AM05 gives SrCa2PbTe2Se2 (P2/m) a mixing enthalpy with respect to P2/m SrCa2PbTe4 and P2/m SrCa2PbSe4 of 50.48 meV/atom.